At the r2SCAN+rVV10 level, Cs2HgSiTe4 [I-42m] shows a valence-band hole effective mass within the ab plane of 0.90 mₑ and a hole effective mass along [001] of 0.94 mₑ. At the r2SCAN+rVV10 level, CsAgBr6 [P-1] shows a hole effective mass at 18° from the normal to the ac plane of 1.4 mₑ, a m*_h (15° off [101]) of 2.8 mₑ and a m*_h (15° off [10−1]) of 3.3 mₑ. At the r2SCAN+rVV10 level, Sr3TaP3O [Pnma] shows a hole effective mass along [001] of 0.73 mₑ, a m*_h,a of 0.89 mₑ and a hole eff. mass (b direction) of 3.9 mₑ. At the r²SCAN level, K2ZnSn [Cmcm] shows a m*_h,a of 0.69 mₑ, a hole effective mass along [001] of 0.73 mₑ and a hole eff. mass (b direction) of 2.2 mₑ. According to r²SCAN, SrZnMnSe3 [Cmcm] has a m*_h,a of 0.34 mₑ, a hole eff. mass (b direction) of 5.7 mₑ and a hole effective mass along [001] of 8.1 mₑ. At the r2SCAN+rVV10 level, C12H14Cl4CuF2N2 [P21/c] shows a hole effective mass along [001] of 1.1 mₑ and a hole eff. mass (b direction) of 1.2 mₑ. According to r²SCAN, AgGeTeO6 [C2/c] has a m_h* along [10−1] of 1.6 mₑ, a hole eff. mass (b direction) of 2.0 mₑ and a hole mass 26° off the bc-plane normal of 16 mₑ. At the r²SCAN level, Pa3UN7 [Cmcm] shows a m*_h,a of 1.0 mₑ, a hole effective mass along [001] of 2.3 mₑ and a hole eff. mass (b direction) of 4.9 mₑ. At the r²SCAN level, Au4PbP10 [R3m] shows a valence-band hole effective mass within the ab plane of 0.29 mₑ and a hole effective mass along [001] of 0.54 mₑ. At the r²SCAN level, Ag2Zn2Mo3O12 [P1] shows a m*_h (4° off [101]) of 5.9 mₑ and a m*_h (18° off [10−1]) of 8.9 mₑ. At the r²SCAN level, PtAuF6 [P-1] shows a m*_h (21° off [011]) of 2.8 mₑ, a hole effective mass m_h* at 13° from [100] of 5.5 mₑ and a m*_h (10° off [01−1]) of 15 mₑ. At the r2SCAN+rVV10 level, KNbH2Cl8 [P-1] shows a m*_h (5° off [111]) of 3.9 mₑ, a m*_h (19° off [1−1−1]) of 9.5 mₑ and a m*_h (11° off [01−1]) of 12 mₑ. At the r2SCAN+rVV10 level, C30H34 [P-1] shows a m*_h,a of 1.1 mₑ. At the r²SCAN level, MgSeO4 (magnesium selenate) [Pnma] shows a m*_h,a of 1.9 mₑ, a hole effective mass along [001] of 2.2 mₑ and a hole eff. mass (b direction) of 7.5 mₑ. At the r2SCAN+U level, Mg2CoV2O8 [Cmce] shows a m*_h,a of 2.0 mₑ and a hole effective mass along [001] of 3.3 mₑ. At the r2SCAN+rVV10 level, C13H11N7O3 [P2/c] shows a hole eff. mass (b direction) of 26 mₑ.